DFT results

CaLa5Ga3 [P63/mcm] / r2SCAN / Fermi-level DOS projected onto Ca 3d orbitals (per eV per Ca atom): 0.16 / Fermi-level DOS projected onto La 5d orbitals (per eV per La atom): 1.09 / Fermi-level DOS projected onto La 4f orbitals (per eV per La atom): 0.12 / Fermi-level DOS projected onto Ga 4s orbitals (per eV per Ga atom): 0.028 / Fermi-level DOS projected onto Ga 4p orbitals (per eV per Ga atom): 0.29
LaNi2Si [P63/mmc] / r2SCAN / Fermi-level DOS projected onto La 5d orbitals (per eV per La atom): 0.70 / Fermi-level DOS projected onto La 4f orbitals (per eV per La atom): 0.062 / Fermi-level DOS projected onto Ni 3d orbitals (per eV per Ni atom): 0.47 / Fermi-level DOS projected onto Si 3p orbitals (per eV per Si atom): 0.34